First-principles data

We ran HSE06 on a F interstitial defect adjacent to a Sc-for-Ga substitution (F_i–Sc_Ga) in wurtzite gallium nitride (remark: Sc_Ga–F_i can rearrange into a lower defect; F_i can rearrange into a lower defect) and found that its E_bind for EF at midgap (isolated defects minus complex) is 0.74 eV, its E_bind for EF at the CBM (isolated defects minus complex) is 0.74 eV and its E_bind for neutral defects (isolated defects minus complex) is 0.57 eV. We ran r²SCAN+rVV10 shifted to the HSE06 gap on C12H8CuN2O4 (C2/c) and found that its index of refraction at 28° to the a-axis for a wavelength of 589 nm is 1.50, its refractive index nb at 589 nm is 1.91 and its refractive index at 30° from [001] at a wavelength of 589 nm is 1.96. When AgScSe2 (R3m) is calculated with r2SCAN, the n(Ag 4d) per atom summed over filled states is 9.8, the normalized first moment of the occupied Ag 4d projected density of states about the VBM is -3.56 eV, the n(Sc 3d) per atom summed over filled states is 1.6, the n(Se 4p) per atom summed over filled states is 4.8 and the normalized first moment of the occupied Se 4p projected density of states about the VBM is -2.71 eV. When Hf3NbRh2 (P4/mmm) is calculated with r2SCAN, the resistivity–mean free path product along the worst axis is 39.9 ×10⁻¹⁶ Ω m². When CsTa2S4 (Pmmn) is calculated with r2SCAN, the magnetic moment is 0.00 μB per atom. When the (010) surface of YGe3 (Cmcm) (ending in Y over Ge and, on the other side, ending in 2 Ge over 2 Ge) is calculated with r2SCAN, the mean surface energy γ is 1.18 J/m^2 and the mean direction-averaged surface stress (tensile positive) is 0.4 N/m. We ran HSE06+SOC on conduction-band electrons in Ga4SiO8 (C2/m) and found that its highest power factor normalised by the relaxation time at room temperature is 2.4 ×10¹⁰ W/(m K² s), its highest power factor normalised by the relaxation time at 600 K is 6.6 ×10¹⁰ W/(m K² s) and its highest power factor normalised by the relaxation time at 900 K is 12 ×10¹⁰ W/(m K² s). When high-barium disilicate (300 K) is calculated with r2SCAN, the lattice thermal conductivity along the a axis within a single 100 nm grain is 1.3 W/m-K and the κL ∥ c (within one 100 nm grain) is 0.66 W/m-K. We ran r²SCAN+U on SrMgNi(PO4)2 (P-1) and found that its V/N is 11.7 Å3/atom. We ran r2SCAN on Cu2OF2 (Fddd) and found that its bulk modulus B is 39 GPa. We ran r2SCAN on Cs2PtC2 (P-3m1) and found that its electron band mass is 0.37 m0. We ran HSE06+SOC on electrons in ScSiSe3 (R-3) and found that its highest power factor normalised by the relaxation time at room temperature is 17 ×10¹⁰ W/(m K² s), its highest power factor normalised by the relaxation time at 600 K is 34 ×10¹⁰ W/(m K² s) and its highest power factor normalised by the relaxation time at 900 K is 48 ×10¹⁰ W/(m K² s). When BaAu2P2 (I4/mmm) is calculated with HSE06, the density of states N(E) averaged over approximately EF ± 0.2 eV is 0.145 states/eV per atom. When ilmenite-type cobalt titanate (based on the r²SCAN + U crystal structure) is calculated with G0W0@HSE06, the calculated smallest direct gap is 3.97 eV. We ran r2SCAN on MgIn2TiO6 (R3) (at 300 K) and found that its frequency at 50% cumulative lattice thermal conductivity is 66 cm^-1 and its frequency at 90% cumulative lattice thermal conductivity is 115 cm^-1. We ran HSE06+SOC on mobile holes (h⁺) in CaLa2PtO6 (P21/c) (remark: The holes are so heavy that they may hop rather than move in bands, which the calculation assumes) and found that its highest power factor normalised by the relaxation time at room temperature is 6.2 ×10¹⁰ W/(m K² s), its highest power factor normalised by the relaxation time at 600 K is 8.2 ×10¹⁰ W/(m K² s) and its highest power factor normalised by the relaxation time at 900 K is 7.9 ×10¹⁰ W/(m K² s). When a film of bcc Nb(110) on rhombohedral LaAlO3(10-14) is calculated with r²SCAN+rVV10 with HSE06 band edges (remark: this method failed a lab check: a barrier's change between two metals on one substrate), the n-type Schottky barrier is 1.02 eV and the p-type Schottky barrier is 4.22 eV. When Ra2BiNbO6 (R-3) is calculated with r²SCAN shifted to the HSE06 gap+SOC, the E_onset (direct absorption, α = 1/μm) is 2.93 eV, the calculated excess of the optical onset over the energy gap is 0.01 eV, the E_onset (direct absorption, α = 10/μm) is 3.52 eV, the absorption coefficient at 589 nm from direct transitions is 0.00 per μm and the ideal solar cell efficiency for a 0.5 μm thick absorber with direct absorption only is 5.2 %. When LaSb3Se6 (P21/m) is calculated with r²SCAN+rVV10, the me* (DOS) is 0.57 m0, the CB effective density of states at room temperature is 1.1e+19 per cm³, the CB1–CB2 separation is 0.23 eV, the valence-band hole effective mass is 1.2 m0, the mh* (DOS) is 1.5 m0 and the hole effective density of states (Nv) at room temperature is 4.8e+19 per cm³. When the (001) surface of K3NpO4(OH)2·2H2O (P21/c) (ending in O2H over H, from the bulk band edges) is calculated with HSE06, the CBM depth below vacuum is 3.11 eV. We ran MS2 on ZrPt3 (R-3m) and found that its formation energy per atom is -1.07 eV atom⁻¹. In experiments on ZrPt3 (P63/mmc), the formation enthalpy is -552 kJ/mol (298 K). When Ti2Nb3Sn2 (C2/m) is calculated with r2SCAN, the resistivity–mean free path product along the worst axis is 24.9 ×10⁻¹⁶ Ω m². When Y2AgAu2 (P4/mbm) is calculated with r2SCAN, the resistivity–mean free path product along the worst axis is 15.0 ×10⁻¹⁶ Ω m². We ran r2SCAN on Ba4Ag3 (R-3m) and found that its wavelength at the reflectance minimum is 600 nm and its reflectance at the dip is 17 %.